According to r²SCAN, Rh2O3(II)-type indium oxide (at 300 K) has a cubic forces at classical thermal displacements percent of harmonic of 16, a four phonon percent of heat carrying phonons scattering of 4 and a tunnelling percent of conductivity of 4.

According to r²SCAN, pyrochlore calcium pyroantimonate (at 300 K) has a cubic forces at classical thermal displacements percent of harmonic of 14, a four phonon percent of heat carrying phonons scattering of 6 and a tunnelling percent of conductivity of 4.

According to r²SCAN, MgZrN2 (I41/amd) (at 300 K) has a cubic forces at classical thermal displacements percent of harmonic of 11, a four phonon percent of heat carrying phonons scattering of 10 and a tunnelling percent of conductivity of 4.

At the r²SCAN level, CuBSeS (Cc) (at 300 K) shows a cubic forces at classical thermal displacements percent of harmonic of 16, a four phonon percent of heat carrying phonons scattering of 6 and a tunnelling percent of conductivity of 2.

According to r²SCAN, YbMoO4Cl (P-1) (at 300 K) has a cubic forces at classical thermal displacements percent of harmonic of 14, a four phonon percent of heat carrying phonons scattering of 16 and a tunnelling percent of conductivity of 10.

At the r²SCAN+rVV10 level, α-SnO (P4/nmm) (at 300 K) shows a cubic forces at classical thermal displacements percent of harmonic of 17, a four phonon percent of heat carrying phonons scattering of 6 and a tunnelling percent of conductivity of 2.

According to r²SCAN, Ba2CuWO6 (I4/mmm) (at 300 K) has a cubic forces at classical thermal displacements percent of harmonic of 17, a four phonon percent of heat carrying phonons scattering of 10 and a tunnelling percent of conductivity of 6.

At the r²SCAN level, LiNbO2 (R3m) (at 600 K) shows a cubic forces at classical thermal displacements percent of harmonic of 16, a four phonon percent of heat carrying phonons scattering of 27 and a tunnelling percent of conductivity of 4.

At the r²SCAN level, Y4N2Se2S (C2/m) (at 600 K) shows a cubic forces at classical thermal displacements percent of harmonic of 21, a four phonon percent of heat carrying phonons scattering of 13 and a tunnelling percent of conductivity of 6.

At the r²SCAN+rVV10 level, ordered Ba3As0.5P1.5 (R3) (at 300 K) shows a cubic forces at classical thermal displacements percent of harmonic of 21, a four phonon percent of heat carrying phonons scattering of 5 and a tunnelling percent of conductivity of 12.

At the r²SCAN level, strontium metatantalate (P4/mmm) (at 600 K) shows a cubic forces at classical thermal displacements percent of harmonic of 19, a four phonon percent of heat carrying phonons scattering of 21 and a tunnelling percent of conductivity of 19.

According to r²SCAN, Ca3BN3 (P6_3/m) (at 300 K) has a cubic forces at classical thermal displacements percent of harmonic of 14, a four phonon percent of heat carrying phonons scattering of 4 and a tunnelling percent of conductivity of 3.

According to r²SCAN, LaFeN2 (P3121) (at 300 K) has a cubic forces at classical thermal displacements percent of harmonic of 16, a four phonon percent of heat carrying phonons scattering of 3 and a tunnelling percent of conductivity of 3.

At the r²SCAN level, Ta3AlC2 MAX phase (at 600 K) shows a cubic forces at classical thermal displacements percent of harmonic of 17, a four phonon percent of heat carrying phonons scattering of 15 and a tunnelling percent of conductivity of 1.

According to r²SCAN, Sc3Te2S2 (C2/m) (at 300 K) has a cubic forces at classical thermal displacements percent of harmonic of 18, a four phonon percent of heat carrying phonons scattering of 4 and a tunnelling percent of conductivity of 1.

At the r²SCAN level, LiYbF4 (I41/a) (at 300 K) shows a cubic forces at classical thermal displacements percent of harmonic of 19, a four phonon percent of heat carrying phonons scattering of 6 and a tunnelling percent of conductivity of 8.

According to r²SCAN, CaB5O7F3 (Cmc2_1) (at 300 K) has a cubic forces at classical thermal displacements percent of harmonic of 11.

According to r²SCAN, Ti2Pd3 (Cmcm) (at 300 K) has a cubic forces at classical thermal displacements percent of harmonic of 18, a four phonon percent of heat carrying phonons scattering of 11 and a tunnelling percent of conductivity of 10.

At the r²SCAN+rVV10 level, NaBa3TaS6 (R-3c) (at 300 K) shows a cubic forces at classical thermal displacements percent of harmonic of 19, a four phonon percent of heat carrying phonons scattering of 5 and a tunnelling percent of conductivity of 12.

At the r²SCAN+rVV10 level, YAlSe3 (Pm) (at 600 K) shows a cubic forces at classical thermal displacements percent of harmonic of 25, a four phonon percent of heat carrying phonons scattering of 29 and a tunnelling percent of conductivity of 20.

According to r²SCAN, YMgCuP2 (P3m1) (at 300 K) has a cubic forces at classical thermal displacements percent of harmonic of 18, a four phonon percent of heat carrying phonons scattering of 20 and a tunnelling percent of conductivity of 5.

At the r²SCAN level, SrBi2O6 (P6_3/mcm) (at 600 K) shows a cubic forces at classical thermal displacements percent of harmonic of 22, a four phonon percent of heat carrying phonons scattering of 12 and a tunnelling percent of conductivity of 9.

According to r²SCAN+rVV10, Nb2S9 (P-1) (at 600 K) has a cubic forces at classical thermal displacements percent of harmonic of 23, a four phonon percent of heat carrying phonons scattering of 21 and a tunnelling percent of conductivity of 17.

At the r²SCAN+U level, SrMnIrO6 (P312) (at 600 K) shows a cubic forces at classical thermal displacements percent of harmonic of 21, a four phonon percent of heat carrying phonons scattering of 10 and a tunnelling percent of conductivity of 7.

According to r²SCAN, Li2Ga2GeS6 (Fdd2) (at 300 K) has a cubic forces at classical thermal displacements percent of harmonic of 18, a four phonon percent of heat carrying phonons scattering of 11 and a tunnelling percent of conductivity of 25.

At the r²SCAN level, CaZn7O8 (P3m1) (at 300 K) shows a cubic forces at classical thermal displacements percent of harmonic of 22 and a four phonon percent of heat carrying phonons scattering of 10.

According to r²SCAN, LiSrAlF6 (P-31c) (at 300 K) has a cubic forces at classical thermal displacements percent of harmonic of 18, a four phonon percent of heat carrying phonons scattering of 12 and a tunnelling percent of conductivity of 22.

According to r²SCAN+U, SrCo2F6 (P-31m) (at 300 K) has a cubic forces at classical thermal displacements percent of harmonic of 23, a four phonon percent of heat carrying phonons scattering of 12 and a tunnelling percent of conductivity of 10.

According to r²SCAN+rVV10, Y2Bi4S9 (P-3c1) (at 300 K) has a cubic forces at classical thermal displacements percent of harmonic of 20, a four phonon percent of heat carrying phonons scattering of 10 and a tunnelling percent of conductivity of 22.

According to r²SCAN, KLaP2S6 (P21/c) (at 300 K) has a cubic forces at classical thermal displacements percent of harmonic of 17, a four phonon percent of heat carrying phonons scattering of 7 and a tunnelling percent of conductivity of 15.

At the r²SCAN+U level, Mn2CrO4 (C2/c) (at 300 K) shows a cubic forces at classical thermal displacements percent of harmonic of 16, a four phonon percent of heat carrying phonons scattering of 3 and a tunnelling percent of conductivity of 2.

At the r²SCAN level, Ba4Nb2WO12 (R3m) (at 300 K) shows a cubic forces at classical thermal displacements percent of harmonic of 16, a four phonon percent of heat carrying phonons scattering of 9 and a tunnelling percent of conductivity of 24.